rhombohedral AlZnAsS (No. 160)
functional: r²SCAN
cell volume (hexagonal axes): 259.1 Å³
number of atoms in the cell: 12

rhombohedral Sc2CS (No. 166)
functional: r²SCAN
unit cell volume (hexagonal axes, 12 atoms): 184.0 Å³

orthorhombic lead uranate (No. 57)
functional: HSE06+D3
volume of the unit cell (Z = 4): 355.4 Å³
volume per atom: 14.81 Å³

trigonal GaBaSiH (No. 156)
functional: PBEsol+D3
conventional cell volume: 78.73 Å³
number of atoms in the cell: 4

rhombohedral NbZrC2 (No. 166)
functional: r2SCAN+rVV10
volume of the unit cell (hexagonal axes): 144.2 Å³
number of atoms in the cell: 12
volume per atom: 12.02 Å³

tetragonal AlZnW2 (No. 123)
functional: PBEsol
cell volume (4 atoms): 59.54 Å³

rhombohedral titanium nitride (No. 160)
functional: MACE-MPA-0 (machine-learned potential)
volume of the unit cell (hexagonal axes, 12 atoms): 116.3 Å³

tetragonal TaHf4N5 (No. 87)
functional: r²SCAN
cell volume V: 227.8 Å³
number of formula units Z: 2

tetragonal AgZn (No. 141)
functional: HSE12s
volume of the unit cell: 130.4 Å³
number of atoms in the cell: 8

orthorhombic ZnK2Se2 (No. 71)
functional: r²SCAN
cell volume V (Z = 2): 282.8 Å³

rhombohedral Mo2Si3C5 (No. 160)
functional: HISS
unit-cell volume (hexagonal axes): 333.2 Å³
number of atoms in the cell: 30

orthorhombic PdRbCsTeO5 (No. 59)
functional: r²SCAN
unit cell volume (Z = 4): 609.5 Å³

triclinic TlK2As5S9 (No. 1)
functional: r2SCAN+rVV10
unit cell volume: 450.0 Å³
number of atoms in the cell: 17

hexagonal AlNi2Sc (No. 194)
functional: r²SCAN
unit cell volume: 115.0 Å³
number of atoms in the cell: 8

Sr2Pb4I11Br (Pm)
functional: r2SCAN+rVV10
unit cell volume: 769.0 Å³
number of atoms in the cell: 18
volume per atom: 42.72 Å³

orthorhombic AgGe (No. 63)
functional: PBEsol
conventional cell volume (Z = 4): 140.9 Å³